compound; space group; functional; bulk modulus [GPa]
Fe2Zn; P-3m1; DFT-r2SCAN; 145